According to DFT-r2SCAN, a dilute Cu dopant in B1 C1 Zr4 (space group Imma) has a dissolution energy of copper of 1.42 eV, a heat of solution of copper at its solubility limit of 1.81 eV, a lattice volume change per dissolved copper atom of 6.5 Å3 and an excess of the dissolution enthalpy at saturation over its element-referenced value of 0.39 eV.

At the r2SCAN+rVV10 level, HgAs2 (space group P-3m1) shows an average phonon frequency ⟨ω⟩ of 116 cm^-1, a Debye temp. (from avg. phonon frequency) of 222 K, a widest phononic band gap of 91 cm^-1, a ZPE of 21.5 meV atom⁻¹ and a gravimetric heat capacity at constant volume (298 K) of 0.205 J g⁻¹ K⁻¹.

At the r2SCAN+rVV10 level, the rubidium neptunium plutonium sulfide Rb2NpPu2S6 (space group C2/m) shows a volume per atom of 30 Å3/atom.

According to DFT-r2SCAN, Sc3MgCu8 (space group P3m1) has a Mg-site V_zz of 0.29 ×10²¹ V/m², an EFG asymmetry parameter η at the Mg site of 0.00, a magnitude of the Mg quadrupole coupling constant of 1.42 MHz and a highest NQR transition frequency for Mg of 0.425 MHz.

At the DFT-r2SCAN level, Ba8In6O17 (space group C2/m) shows a stiffness coefficient c46 of -12.1 GPa.

At the DFT-r2SCAN level, intermetallic SrMgCuSn2 (space group I-4m2) shows a σ_abs/V for a small spherical nanoparticle in water at λ = 400–700 nm of 14 μm²/μm³ and a σ_abs/V for a small spherical nanoparticle in water at λ = 700–1350 nm of 8.7 μm²/μm³.

According to r2SCAN+rVV10, NaLiScCl5 (space group C2/c) has a magnitude of the Li quadrupole coupling constant of 0.033 MHz, a highest NQR transition frequency for Li of 0.016 MHz, a Sc-site V_zz of 1.80 ×10²¹ V/m², an EFG asymmetry parameter η at the Sc site of 0.58, a magnitude of the Sc quadrupole coupling constant of 9.56 MHz and a highest NQR transition frequency for Sc of 1.98 MHz.

According to r2SCAN+rVV10 with HSE06 band edges, cubic AlAs(100) on a tetragonal HfO2(001) substrate has a band offset VBM(AlAs) − VBM(HfO2) of 4.25 eV and a band offset CBM(AlAs) − CBM(HfO2) of -0.0752 eV.

At the DFT-r2SCAN level, the barium platinum ruthenium oxide BaPtRuO6 (space group P312) (at 600 K) (remark: metallic, and in good metals electrons carry most of the heat; the lattice part leaves out scattering by electrons, so may be too high) shows a phonon thermal conductivity (κ_ph) of 2.5 W/m·K, a k_L (no isotope scattering) of 2.5 W/m·K, a phonon thermal conductivity for a grain size of 100 nm of 2.2 W/m·K, a phonon thermal diffusivity D_ph of 0.97 mm²/s, an isochoric volumetric heat capacity of 2.56 MJ/(m³ K) and a heat-capacity-weighted relative anharmonic linewidth (% of phonon frequency) of 3.6.

According to DFT-r2SCAN, Sr2FeTaO6 (space group Fm-3m) (remark: not the ground state) has a highest spin moment of any atom of 4.077 μ_B.

At the DFT-r2SCAN level, the (010) surface of Hf3Rh2CuGaAl2 (space group Amm2) (12.4 Å film) shows a theoretical bandgap of 0.0 eV.

At the r2SCAN+rVV10 level, Tl2AgNbSe4 (space group Fddd) shows an E above hull of 4 meV atom⁻¹, a cohesive energy of 3.78 eV atom⁻¹, a volumetric mass density of 6.62 g/cc and a spin-orbit-corrected formation energy per atom of -0.561 eV atom⁻¹.

According to r2SCAN+U, the potassium manganese fluoride K4MnF6 (space group R-3c) has a compression modulus of 36 GPa.

According to r2SCAN + spin-orbit coupling, intermetallic Ni2Rh4GaAl (space group P4/mmm) has a spin-only saturation magnetization μ₀M_s of 0.47 T.

At the DFT-r2SCAN level, intermetallic La6ZnGa (space group I4/mmm) shows an E_f of -0.3 eV atom⁻¹.

At the r2SCAN+rVV10 level, Fr4 P2 S6 (space group C2/m) shows an avg. Bader vol. (Fr) of 44.1 Å3, an avg. Bader vol. (P) of 11.4 Å3 and an avg. Bader vol. (S) of 35.7 Å3.

At the DFT-r2SCAN level, the hafnium rhodium aluminum boride Hf2Rh5AlB2 (space group P4/mbm) shows an E_f of -0.9 eV atom⁻¹.

According to DFT-r2SCAN, silver(III) oxide (space group Fdd2) has a Frohlich mass (hole) of 3.4 mₑ and an electron effective mass in the Fröhlich model of 0.92 mₑ.

According to DFT-HSE06, LaCuMg2S4 (space group Cmcm) has a high-frequency dielectric constant ε_∞ of 6.19, an index of refraction (n) of 2.49, a birefringence Δn of 0.106, a sub-gap reflectivity R of 0.182 and a high-frequency polarizability α_∞ of 23.4 Å³ per formula unit.

According to DFT-HSE06, the zinc vanadium oxide ZnV3O8 (space group Cm) has a theoretical bandgap of 1.7 eV.

At the PBE0 level, Cd3Al2Si3O12 garnet shows a theoretical E_g^dir of 5.81 eV, a theoretical band-gap energy (incl. SOC) of 5.69 eV, a volumetric mass density of 5.37 g/cc and a signed distance to the hull of all other phases (positive above) of 0 meV atom⁻¹.

At the r2SCAN+rVV10 level, the lead tin chloride PbSn3Cl8 (space group Pm-3m) shows a number of 6s electrons per lead atom in filled states of 2.0, an occupied Pb 6s band center relative to the valence band maximum of -6.37 eV, a number of 6p electrons per lead atom in filled states of 1.2, a number of 5s electrons per tin atom in filled states of 2.0, an occupied Sn 5s band center relative to the valence band maximum of -4.42 eV and a number of 5p electrons per tin atom in filled states of 1.2.

At the r2SCAN+rVV10 level, glassy Se0.75Ge0.16Te0.09 (remark: a learned potential made the glass) shows a specific mass of 4.37 g/cc.

At the DFT-r2SCAN level, O10 P2 Ra2 U1 (space group C2/m) shows an electron DOS effective mass of 42 mₑ, an effective DOS N_c (T = 300 K) of 6.8e+21 cm⁻³, a gap to the next-higher conduction band of 0.19 eV, a hole effective mass of 8.2 mₑ, a hole DOS effective mass of 11 mₑ and a VB effective density of states at 300 K of 9.3e+20 cm⁻³.

According to DFT-r2SCAN, intermetallic TaVNi14 (space group P4/mmm) has an intraband plasma frequency of 2.64 eV, an RMS Fermi velocity of 1.91 ×10⁵ m/s, a figure of merit ρ_0λ of 18.0 ×10⁻¹⁶ Ω m², a minimum plasma frequency of 1.95 eV, a maximum plasma frequency of 2.92 eV and a resistivity × MFP along the best axis of 15.4 ×10⁻¹⁶ Ω m².

According to DFT-r2SCAN, the calcium zinc gallium germanide Ca3ZnGa3Ge2 (space group P-62m) has an imaginary part of the dielectric constant due to interband transitions at 3 eV of 15 and an imaginary part of the dielectric constant due to interband transitions at 5 eV of 5.0.

According to r2SCAN+rVV10, Np(BH4)4 (space group P42/nmc) has a number of 1s electrons per hydrogen atom in filled states of 0.9 and an occupied H 1s band center relative to the valence band maximum of -3.28 eV.

At the DFT-r2SCAN level, the barium yttrium fluoride Ba3Y2F12 (space group P4/mbm) shows an electron Fröhlich coupling constant of 6.66 and an averaged LO-phonon energy E_LO of 39 meV.

At the r2SCAN+rVV10 level, glassy Si0.64C0.29O0.07 (mass density 2.610 g cm⁻³) (remark: a learned potential made the glass; this method failed its lab check; its conductivities tend to be low) shows a κ_AF(300 K) of 0.886 W/m·K and an α(300 K) of 0.457 mm²/s.

At the r2SCAN+rVV10 with HSE06 band edges level, orthorhombic CaNb2O6(100) on a tetragonal MgSiAs2(100) substrate shows a band offset VBM(CaNb2O6) − VBM(MgSiAs2) of -4.30 eV and a band offset CBM(CaNb2O6) − CBM(MgSiAs2) of -0.77 eV.

According to r2SCAN + spin-orbit coupling, the lanthanum rhodium silicide LaRh3Si2 (space group P6/mmm) (remark: The undoped crystal's own electrons and holes change the coefficient by 10 μV/K or more up to 10²¹ per cm³ at 300 K, up to 10²¹ at 600 K and up to 10²¹ at 900 K, and the second set's often at heavier doping and lower temperature too. Those values, of which some even have their sign reversed, hang on the overlap, and on giving electrons and holes the same relaxation time) has an undoped Seebeck coefficient at 300 K of 1 uV/K, an undoped Seebeck coefficient at 600 K of 0 uV/K and an undoped Seebeck coefficient at 900 K of -2 uV/K.

According to DFT-r2SCAN, Fe1 Ge1 Na2 S4 (space group I-4) has an electron DOS effective mass of 5.1 mₑ, an effective DOS N_c (T = 300 K) of 2.9e+20 cm⁻³, an E(next same-spin CB) − E(lowest CB) of 0.10 eV, an energy separation to the opposite-spin conduction band minimum of 0.92 eV, a hole effective mass of 2.4 mₑ and a hole DOS effective mass of 3.9 mₑ.